Within r2SCAN+rVV10, Na2LuO2 (P-3m1) is found to have a bulk elastic modulus of 52 GPa.

Within r2SCAN+rVV10, InZnAgTe$_3$ (I-42d) is found to have a bulk elastic modulus of 47 GPa.

Cs2AgSb (Cmcm) was studied in r2SCAN, where its bulk elastic modulus equals 15 GPa.

Bi$_2$Sn$_2$Y$_5$ (Cmce) was studied in r2SCAN+rVV10, where its bulk elastic modulus equals 62 GPa.

Au$_4$TeSe$_5$ (I4/m) was studied in PBEsol, where its bulk elastic modulus equals 98 GPa.

MnZrSi$_2$ (Immm) was studied in r2SCAN, where its bulk elastic modulus equals 134 GPa.

Ti$_8$O$_{13}$ (R-3) was studied in r2SCAN, where its bulk elastic modulus equals 179 GPa.

Sr3Pt3Si (Pmmn) was studied in r2SCAN, where its bulk elastic modulus equals 45 GPa.

Within r2SCAN+U, Mo$_2$InScO$_8$ (P-3m1) is found to have a bulk elastic modulus of 39 GPa.

Within r2SCAN, Pt$_5$Ir$_3$P$_3$ (R3m) is found to have a bulk elastic modulus of 245 GPa.

ZrZnAl (Imma) was studied in r2SCAN, where its bulk elastic modulus equals 118 GPa.

Within r2SCAN, RhCoHfMg (P4mm) is found to have a bulk elastic modulus of 124 GPa.

NiCa$_3$Si$_3$ (C2/m) was studied in r2SCAN, where its bulk elastic modulus equals 55 GPa.

barium metaantimonate (BaSb$_2$O$_6$) (P-31m) was studied in r2SCAN, where its bulk elastic modulus equals 96 GPa.

TaCu$_2$RbSe$_4$ (Ama2) was studied in r2SCAN+rVV10, where its bulk elastic modulus equals 26 GPa.

SnSr$_2$F$_8$ (C2/m) was studied in r2SCAN, where its bulk elastic modulus equals 60 GPa.

Li$_2$GeSe$_3$ (Imm2) was studied in r2SCAN+rVV10, where its bulk elastic modulus equals 34 GPa.

Sn$_4$Ga$_2$Ba$_3$ (C2/m) was studied in r2SCAN, where its bulk elastic modulus equals 38 GPa.

Within r2SCAN, Zn$_2$Sr$_2$Si (C2/m) is found to have a bulk elastic modulus of 40 GPa.

Within r2SCAN, Ni$_9$VSb$_2$ (P4/mmm) is found to have a bulk elastic modulus of 197 GPa.

Within r2SCAN, bismuth scandium oxide (BiScO$_3$) (R-3) is found to have a bulk elastic modulus of 117 GPa.

Pd$_4$SrAs$_2$ (Cmmm) was studied in r2SCAN, where its bulk elastic modulus equals 83 GPa.

Within r2SCAN, FeMnSi (P-3m1) is found to have a bulk elastic modulus of 136 GPa.

Within r2SCAN, CuSrN (C2/c) is found to have a bulk elastic modulus of 68 GPa.

Within r2SCAN, Y2Si (C2/m) is found to have a bulk elastic modulus of 62 GPa.

Within PBEsol, Cr$_5$B$_2$P (I4/mcm) is found to have a bulk elastic modulus of 290 GPa.

Co$_2$VTi (P4/mmm) was studied in r2SCAN, where its bulk elastic modulus equals 185 GPa.

AgAu$_4$La (F-43m) was studied in r2SCAN, where its bulk elastic modulus equals 115 GPa.

Within r2SCAN, Al$_2$ZnAu$_4$Ag (R-3m) is found to have a bulk elastic modulus of 135 GPa.

GdAl3 (R-3m) was studied in r2SCAN, where its bulk elastic modulus equals 73 GPa.

Within r2SCAN, Ir$_2$LaP (Cmcm) is found to have a bulk elastic modulus of 180 GPa.

CsAgN$_2$O$_6$ (C2/m) was studied in r2SCAN, where its bulk elastic modulus equals 22 GPa.